monoclinic CuCr₂(P₂O₇)₂ (P2₁/c) by r2SCAN+U => nearest neighbours (P–O) 1.48 Å, nearest neighbours (Cr–O) 1.92 Å, nearest neighbours (Cu–O) 1.92 Å
triclinic Lu₅GaS₉ (P1̄), Ga on the S site, atomic position 2i: 0.35, 0.68, 0.28 by r2SCAN with HSE06 band edges => unpaired electrons (charge +3) 0.00, unpaired electrons (charge +2) 1, unpaired electrons (charge +1) 0.00, unpaired electrons (charge 0) 1, unpaired electrons (charge -1) 2
monoclinic AgCuF₃ (C2/m) by r2SCAN => net magnetic moment 0.00 μB per atom
(010)-oriented monoclinic Al₂O₃ surface (P2₁/c), 18.0 Å thick layer by HSE06 => theoretical band gap 4.87 eV [expt.: bulk Al2O3 (α, R-3c): band gap = 8.8 eV (300 K)]
(110)-oriented monoclinic La₂YCu₃O₆ surface (C2/m), 3.6 Å thick layer by r2SCAN => surface electron affinity 1.99 eV
monoclinic RbBaHgBr₅ (C2/c) by r2SCAN+rVV10 => field gradient Vzz (Rb) 3.54 ×10²¹ V/m², field gradient's asymmetry (Rb) 0.58, quadrupole coupling size (Rb) 11.4 MHz, highest NQR line (Rb) 6.03 MHz, field gradient Vzz (Ba) -10.3 ×10²¹ V/m², field gradient's asymmetry (Ba) 0.08
cubic Mn₃Zn₂N (P4₁32) by r2SCAN => volume 11.9 Å³ per atom
MoFe2Pt3 (P4/mmm) by r2SCAN => elastic constant (C11) 481 GPa, elastic constant (C12) 80.9 GPa, elastic constant (C13) 164 GPa, elastic constant (C33) 363 GPa, elastic constant (C44) 128 GPa, elastic constant (C66) 70.7 GPa
orthorhombic Nb₄Mo₃Ir (Pmmm) by r2SCAN => nearest neighbours (Nb–Mo) 2.74 Å, nearest neighbours (Nb–Ir) 2.78 Å
Sr2Pd12Si7 (P-6) by r2SCAN => plasma frequency 2.67 eV, rms Fermi velocity 3.07 ×10⁵ m/s, resistivity times mean free path 23.6 ×10⁻¹⁶ Ω m², lowest plasma frequency 2.37 eV, highest plasma frequency 3.19 eV, resistivity times mean free path along best axis 17.3 ×10⁻¹⁶ Ω m²
monoclinic BiIrO₄ (P2₁/c) by r2SCAN => net magnetic moment 0.00 μB per atom
monoclinic ScNbO₄ (C2/c) by optPBE-vdW => lowest optical phonon at the zone centre (negative if imaginary) 123.2 cm⁻¹
orthorhombic TiNi₅ (Cmmm) by SevenNet-l3i5 (machine-learned potential) => volume 11.4 Å³ per atom
CoPt(100)/Sc₂Si₂O₇(110) by r2SCAN+rVV10 => shortest distance across 2.02 Å, interface dipole 0.471 eV
X1-Gd₂SiO₅ by r2SCAN (remark: without LO-TO splitting) => highest zone-center phonon frequency 1028 cm⁻¹
orthorhombic La₂AgMg (Amm2) by LDA+U (remark: doubtful) => density of states within about 0.2 eV of the Fermi level 0.960 states/eV per atom
(100)-oriented tetragonal Na₃CrO₄ surface (I4̄2m), 5.0 Å thick layer by HSE06 => theoretical band gap 2.55 eV
LiDy2CuO2Se2 (P-4m2) by r2SCAN (remark: 4f levels left out) => energy above hull 9 meV/atom, density 7.41 g/cm³
Ba8In2Si (C2/m) by r2SCAN => shear modulus 9.5 GPa, Young's modulus 23.8 GPa, Poisson ratio 0.25, density 4.54 g/cm³, hydrostatic bulk modulus 15.1 GPa, universal anisotropy index 0.68
tetragonal AgAlSiSe₄ (I4̄) by r2SCAN+rVV10 => elastic constant (C11) 60.3 GPa, elastic constant (C12) 24.7 GPa, elastic constant (C13) 36.6 GPa, elastic constant (C33) 57.1 GPa, elastic constant (C44) 29.8 GPa, elastic constant (C66) 26.5 GPa
PtCuAgZn (P4mm) by PBEsol => bulk modulus 162 GPa
tetragonal ErGa₆ (P4/nbm) by r2SCAN => plasma energy 4.8 eV, root mean square Fermi speed 1.01 ×10⁶ m/s, states of both spins at Fermi level 0.16 per eV per atom, electron phonon coupling lambda 0.58, transport electron phonon coupling 0.55, phonon energy below which half of the transport coupling lies 8.2 meV
monoclinic GeS₂ (Cc) by r2SCAN+rVV10 => formation energy -0.19 eV per atom [expt.: GeS2 (phase not stated): formation enthalpy = -125.4 kJ/mol (298 K)]
LaPd2Cd3 (P6/mmm) by PBEsol => volume 20.9 Å³ per atom
tetragonal AgTa₂O₆ (P4/mmm) by r2SCAN => electrons per atom (filled shells, Ag 4d) 9.8, band centre from the Fermi level (filled shells, Ag 4d) -1.65 eV, electrons per atom (filled shells, Ta 5d) 2.3, band centre from the Fermi level (filled shells, Ta 5d) -4.09 eV, electrons per atom (filled shells, O 2p) 4.9, band centre from the Fermi level (filled shells, O 2p) -2.66 eV
monoclinic AgRu(SO₄)₂ (C2/m), evaluated at temperature T = 300 K by r2SCAN => frequency below which heat is carried (50%) 111 cm-1, frequency below which heat is carried (90%) 377 cm-1
monoclinic SbAs₅ (Cm) by PBEsol => density 6.122 g/cm³, mean distance to the nearest neighbour 2.563 Å, lattice constant a 13.05 Å, lattice constant b 3.887 Å, lattice constant c 5.682 Å, β of the conventional cell 110.9 °
hexagonal HfCo₆P₄ (P6̄m2) by r2SCAN => reflectance (450 nm) 48 %, reflectance (550 nm) 50 %, reflectance (633 nm) 50 %, reflectance (650 nm) 50 %
Sr₂NBr(101̄4)/ScF₃(110) stack by r2SCAN+rVV10 with HSE06 band edges => valence offset (film less substrate) 5.78 eV, conduction offset (film less substrate) -0.14 eV
SrGe2Te3 (P-3m1) by PBEsol (remark: doubtful) => mean electronic relative permittivity 20.40, long-wavelength refractive index (mean over directions) 4.516
monoclinic Tl₂PbNpS₄ (P2/m) by r2SCAN+rVV10 => energy above hull 9 meV/atom, cohesive energy 4.18 eV/atom, density 7.50 g/cm³, formation energy with spin-orbit coupling -0.972 eV/atom
tetragonal InB₂N₂P (I4̄m2) by PBEsol => theoretical smallest direct gap 0.148 eV